[DFT (PBE)] MnBaSb (Pnma): unit cell volume (12 atoms) = 343.1 Å³
[vdW-DF-cx] MnIrBr6 (C2/c): unit cell volume (Z = 4) = 841.0 Å³, volume per atom = 26.28 Å³
[DFT-LDA] ZnHgCdTe3 (Imm2): unit cell volume = 378.1 Å³, number of formula units Z = 2
[r2SCAN meta-GGA] Sn2GaCr12 (I4/m): unit cell volume (30 atoms) = 377.9 Å³, volume per atom = 12.60 Å³
[optPBE-vdW] GaLaSi (Pmmm): unit-cell volume = 137.1 Å³, number of formula units Z = 2
[PET-OMat-S (machine-learned potential)] CoFeVGe (F-43m): unit cell volume = 190.1 Å³, number of formula units Z = 4
[r2SCAN+rVV10] RhSbAs (P21/c): unit-cell volume (Z = 4) = 234.2 Å³
[DFT (PBEsol)] cubic spinel Zn2GeO4 (Fd-3m): unit cell volume (56 atoms) = 578.9 Å³
[HISS] Al2Cu2Te2SeS (P1): unit cell volume = 188.0 Å³, number of formula units Z = 1
[DFT (PBEsol)] CeOBr (P4/nmm): unit-cell volume (6 atoms) = 121.4 Å³, volume per atom = 20.24 Å³
[DFT (PBEsol)] ZnBa2SeO6 (Fm-3m): unit cell volume = 501.3 Å³, number of atoms in the cell = 40
[r2SCAN+D3(BJ)] SbGaSe2Te (Cm): unit cell volume (20 atoms) = 524.4 Å³